First-principles data

According to r2SCAN+rVV10, Ba₂SiPo₂S₂ in #11 has an electric field gradient V_zz at Si of 1.12 ×10²¹ V/m², a η_Q(Si) of 0.19, an electric field gradient V_zz at S of 9.90 ×10²¹ V/m², a η_Q(S) of 0.06, a magnitude of the S quadrupole coupling constant of 16.6 MHz and a highest ν_NQR(S) of 8.31 MHz. According to r2SCAN+rVV10, C₁₄H₁₆FN₅O₃ in #2 has an electric field gradient V_zz at F of 27.9 ×10²¹ V/m² and a η_Q(F) of 0.13. According to r²SCAN, Y2CrNiSi2C in Cm has an electric field gradient V_zz at Cr of -3.89 ×10²¹ V/m², a η_Q(Cr) of 0.28, a magnitude of the Cr quadrupole coupling constant of 14.1 MHz, a highest ν_NQR(Cr) of 7.15 MHz, an electric field gradient V_zz at Ni of 1.56 ×10²¹ V/m² and a η_Q(Ni) of 0.10. At the r²SCAN level, Sc₃IrC₄ in #71 shows an electric field gradient V_zz at C of 1.88 ×10²¹ V/m² and a η_Q(C) of 0.83. According to r²SCAN, Sc₄CoPt₂Zn in #166 has an electric field gradient V_zz at Co of 0.37 ×10²¹ V/m², a η_Q(Co) of 0.73, a magnitude of the Co quadrupole coupling constant of 3.74 MHz, a highest ν_NQR(Co) of 0.755 MHz, an electric field gradient V_zz at Zn of -0.26 ×10²¹ V/m² and a η_Q(Zn) of 0.13. According to r²SCAN, ordered Cs₀.₅Na₀.₅N₂ in #141 has an electric field gradient V_zz at Cs of 6.09 ×10²¹ V/m², a η_Q(Cs) of 0.00, a magnitude of the Cs quadrupole coupling constant of 0.505 MHz, a highest ν_NQR(Cs) of 0.108 MHz, an electric field gradient V_zz at Na of 1.07 ×10²¹ V/m² and a η_Q(Na) of 0.00. According to r2SCAN+U+rVV10, Rb₂CrCl₅ in #123 has an electric field gradient V_zz at Rb of 2.47 ×10²¹ V/m², a η_Q(Rb) of 0.91, a magnitude of the Rb quadrupole coupling constant of 7.97 MHz, a highest ν_NQR(Rb) of 4.50 MHz, an electric field gradient V_zz at Cr of 6.46 ×10²¹ V/m² and a η_Q(Cr) of 0.00. At the r²SCAN level, Ti₅WAl₄ in #123 shows an electric field gradient V_zz at W of 4.52 ×10²¹ V/m² and a η_Q(W) of 0.00. At the r²SCAN level, Rb2GeSi3O9 in P63/m shows an electric field gradient V_zz at Rb of 7.27 ×10²¹ V/m², a η_Q(Rb) of 0.00, a magnitude of the Rb quadrupole coupling constant of 23.5 MHz, a highest ν_NQR(Rb) of 11.7 MHz, an electric field gradient V_zz at Ge of -1.48 ×10²¹ V/m² and a η_Q(Ge) of 0.00. According to r²SCAN, pyrochlore Lu₂Ru₂O₇ has an electric field gradient V_zz at Lu of -26.0 ×10²¹ V/m², a η_Q(Lu) of 0.07, a magnitude of the Lu quadrupole coupling constant of 2190 MHz, a highest ν_NQR(Lu) of 469 MHz, an electric field gradient V_zz at Ru of -14.8 ×10²¹ V/m² and a η_Q(Ru) of 0.05. At the r2SCAN+rVV10 level, C14H28Al4B2Br14N4 in P-1 shows an electric field gradient V_zz at B of -2.29 ×10²¹ V/m², a η_Q(B) of 0.96, a magnitude of the B quadrupole coupling constant of 2.25 MHz and a highest ν_NQR(B) of 1.28 MHz. At the r²SCAN level, MgCu₆Zn₆ in #71 shows an electric field gradient V_zz at Mg of -0.09 ×10²¹ V/m², a η_Q(Mg) of 0.64, a magnitude of the Mg quadrupole coupling constant of 0.418 MHz and a highest ν_NQR(Mg) of 0.118 MHz.